1. NiCrSi [Pnma], isolated Ga solute atom: DFT (r2SCAN) (remark: it replaces Si; with a chemical potential of -0.9 eV for the replaced atom) solution enthalpy referenced to the pure solute element -0.14 eV